Computed values

Within r2SCAN+rVV10, InZrTe$_{2}$ [R3m] is found to have an interband ε2 (0.5 eV) of 7.6, an interband ε2 (0.75 eV) of 15, an interband ε2 (1 eV) of 26, an interband ε2 (1.25 eV) of 18, an interband ε2 (1.5 eV) of 17 and an interband ε2 (2 eV) of 7.9. Within DFT-PBEsol, a (010)-oriented film of Ta$_{2}$NbAsP$_{2}$ (~15 Å slab cut parallel to {10-10} of the hexagonal parent structure, with V occupying the outermost Ta sites) is found to have a mean distance to the nearest neighbour of 2.476 Å, a height between the outermost atoms of 13.27 Å and a distance from a replaced site to the nearest atom of the rest of the film of 2.329 Å. RuAsSe [P2$_{1}$] was studied in hybrid DFT (HSE06), where its calculated least direct gap equals 1.91 eV and its calculated band gap with spin-orbit coupling equals 1.65 eV. TaRh6Pt5 [Cmmm] was studied in DFT (r2SCAN), where its mean Bader basin volume (Ta) equals 11.4 Å³, its mean Bader basin volume (Rh) equals 14.0 Å³ and its mean Bader basin volume (Pt) equals 16.1 Å³. Within r2SCAN with HSE06 band edges, a Hf-site vacancy in cubic hafnium(IV) nitride [I$\bar{4}$3d] is found to have a zero phonon line (electron capture at charge +2) of 1.29 eV, a relaxation energy (electron capture at charge +2) of 0.49 eV, a mean phonon energy (electron capture at charge +2) of 86 meV, a lower bound on the Huang Rhys factor (electron capture at charge +2) of 5.7, a classical barrier to nonradiative capture (electron capture at charge +2) of 0.33 eV and an emission peak if radiative (electron capture at charge +2) of 0.80 eV. Within DFT-PBEsol, TaNi$_{5}$ [Cmmm] (-1.5% (001) biaxial strain) (remark: without LO-TO splitting) is found to have a highest zone-center phonon frequency of 288 cm⁻¹. C16H16BrNO2 [P-1] was studied in r2SCAN+rVV10, where its quadrupole coupling size (Br) equals 507 MHz and its highest NQR line (Br) equals 254 MHz. DyCoH6 [R-3m] was studied in hybrid DFT (HSE06) (remark: 4f levels left out), where its calculated least direct gap equals 3.49 eV. non-crystalline C (2.8 g/cm3) was studied in r2SCAN+rVV10 (remark: a learned potential made the glass), where its harmonic heat capacity (500 K) equals 1.24 J/(g K) and its harmonic heat capacity (600 K) equals 1.42 J/(g K). Within DFT (r2SCAN), Nb$_{9}$Pt$_{4}$Ge [I4/mcm] is found to have a unscreened plasma energy of free electrons of 2.23 eV, a least unscreened plasma energy over polarisations of 1.97 eV, a lowest plasmon of 15.81 eV, a plasmonic quality −ε1/ε2 at 633 nm of 0.10, a sunlight absorbed by an opaque piece of 36 % and a daylight through a 10 nm film of 15 %. LaCe3Ac4N8 [R-3m] was studied in DFT (r2SCAN), where its states at Fermi level with spin-orbit coupling equals 0.64 per eV per atom. Within DFT (r2SCAN), Pb$_{8}$S$_{5}$Se$_{3}$ [Cm] is found to have a formation energy of -0.68 eV per atom. Within HSE06+SOC, CB electrons in La$_{2}$AlN$_{3}$ [C2/c] is found to have a highest power factor over relaxation time (300 K) of 7.0 ×10¹⁰ W/(m K² s), a highest power factor over relaxation time (600 K) of 21 ×10¹⁰ W/(m K² s) and a highest power factor over relaxation time (900 K) of 37 ×10¹⁰ W/(m K² s). Cu$_{3}$Ir$_{4}$Sn$_{2}$ [P$\bar{3}$m1] was studied in DFT-PBEsol, where its lowest optical phonon at the zone centre (negative if imaginary) equals 56.08 cm⁻¹. Within DFT (r2SCAN), Y$_{3}$PtSn$_{3}$ [C2/m] is found to have a plasma frequency of 2.44 eV, a rms Fermi velocity of 3.28 ×10⁵ m/s, a resistivity times mean free path of 29.6 ×10⁻¹⁶ Ω m², a lowest plasma frequency of 1.95 eV, a highest plasma frequency of 2.70 eV and a resistivity times mean free path along best axis of 23.3 ×10⁻¹⁶ Ω m². Within r2SCAN+rVV10, scandium oxychloride (ScOCl) [Pmmn] is found to have a rms displacement along one axis at 0 K (Sc) of 0.042 Å, a rms displacement along one axis at 0 K (O) of 0.054 Å and a rms displacement along one axis at 0 K (Cl) of 0.062 Å. Tb$_{2}$Cu(SO$_{4}$)$_{2}$(TeO$_{3}$)$_{2}$ [P$\bar{1}$] was studied in r2SCAN+U, where its mean field temperature without 4f moments equals 6.9 K and its Curie Weiss temperature without 4f moments equals -6.9 K. Hf$_{4}$NbN$_{4}$ [I4/m] was studied in DFT-PBEsol, where its bulk modulus equals 256 GPa. Within DFT (r2SCAN), orthorhombic Na2HgGeO4 [Pmn2_1, orthorhombic] is found to have a mean Bader basin volume (Na) of 8.8 Å³, a mean Bader basin volume (Hg) of 23.3 Å³, a mean Bader basin volume (Ge) of 8.2 Å³ and a mean Bader basin volume (O) of 17.2 Å³. Sr$_{4}$PtTi$_{3}$O$_{12}$ [P4/m] was studied in DFT (r2SCAN), where its mean Bader charge (Sr) equals 1.63 e, its mean Bader charge (Pt) equals 1.67 e, its mean Bader charge (Ti) equals 2.32 e and its mean Bader charge (O) equals -1.26 e. Ba$_{2}$RhNbO$_{6}$ [Fm$\bar{3}$m] was studied in DFT-PBEsol (remark: without LO-TO splitting), where its highest zone-center phonon frequency equals 773 cm⁻¹. KNiVO$_{4}$·H$_{2}$O [Pmn2$_{1}$] was studied in r2SCAN+U, where its net magnetic moment equals 0.00 μB per atom. Within DFT (r2SCAN), Y$_{2}$Rh$_{3}$Al$_{9}$ [C2/c] is found to have a states at the Fermi level of 0.33 per eV per atom. BaPu$_{2}$O$_{4}$ [Fd$\bar{3}$m] was studied in r2SCAN+U, where its energy above hull equals 0.0 meV/atom and its density equals 8.44 g/cm³.